First-principles data

| compound | method | remark | formation energy [eV/atom] |
|---|---|---|---|
| a-Al0.47Si0.38Sr0.15O0.859N0.504 | r2SCAN meta-GGA | a learned potential made the glass | -2.349 |